Computed values

## MnFePt6 (P4/mmm)
r²SCAN results
g(EF): 0.62 per eV per atom

## Na3Eu3AlP4 (P6_3mc, #186)
r²SCAN results
g(EF): 0.099 per eV per atom

## Pd9Au2Sn (P4/mmm, #123)
r²SCAN results
g(EF): 0.80 per eV per atom

## Cr2Ni9Cu (P4/mmm, #123)
r²SCAN results
g(EF): 0.99 per eV per atom

## Ba3Au2In9 (Immm, #71)
r²SCAN results
g(EF): 0.40 per eV per atom

## NbMnSi (P-62m)
r²SCAN results
g(EF): 0.56 per eV per atom

## NbV3C2As2 (P3m1)
r²SCAN results
g(EF): 0.51 per eV per atom

## YCuSn (P63/mmc)
r²SCAN results
g(EF): 0.28 per eV per atom

## Y5Cu2Zn (I4/mcm, #140)
r²SCAN results
g(EF): 1.15 per eV per atom

## RbPdTe (C2/m)
r2SCAN+rVV10 results
g(EF): 0.32 per eV per atom

## CaAu4Al3 (P4/mmm, #123)
r²SCAN results
g(EF): 0.34 per eV per atom

## CrFe4Rh5 (P4/mmm, #123)
r²SCAN results
g(EF): 0.70 per eV per atom

## Sc2Ti2GeSi (P4mm, #99)
r²SCAN results
g(EF): 0.44 per eV per atom

## CaNiIn2 (Cmcm, #63)
r²SCAN results
g(EF): 0.46 per eV per atom

## Mn3C (Pnma, #62)
r²SCAN results
g(EF): 0.54 per eV per atom

## Hf3MoMn8 (P1, #1)
r²SCAN results
g(EF): 0.74 per eV per atom

## CaPtZn2 (Cmcm, #63)
r²SCAN results
g(EF): 0.50 per eV per atom

## La3Co (Pnma)
r²SCAN results
g(EF): 0.94 per eV per atom

## Mo3Rh2N (P4_132, #213)
r²SCAN results
g(EF): 0.97 per eV per atom

## Mg2RhPt (P4/mmm)
r²SCAN results
g(EF): 0.31 per eV per atom

## CrPd4Cu (P4/mmm)
r²SCAN results
g(EF): 0.59 per eV per atom

## BaMn4Sb12 (Im-3, #204)
r2SCAN+rVV10 results
g(EF): 0.49 per eV per atom

## Mg6ZnIn12 (R-3, #148)
r²SCAN results
g(EF): 0.42 per eV per atom

## Sr2Ir3InGa4 (P-4m2)
r²SCAN results
g(EF): 0.46 per eV per atom